{"compound": "SrSiH", "space_group": "R-3m", "method": "r²SCAN", "unit cell volume (hexagonal axes, 18 atoms) [Å³]": 358.0, "volume per atom [Å³]": 19.89}
{"compound": "YAlN2", "space_group": "P4/mmm", "method": "PBE", "conventional cell volume [Å³]": 48.86, "number of formula units Z": 1, "volume per atom [Å³]": 12.21}
{"compound": "V3NiP2", "space_group": "Pm", "method": "PBE", "unit cell volume (18 atoms) [Å³]": 219.6}
{"compound": "Mg4SeTe3", "space_group": "Cmmm", "method": "WC", "conventional cell volume (16 atoms) [Å³]": 399.1, "volume per atom [Å³]": 24.95}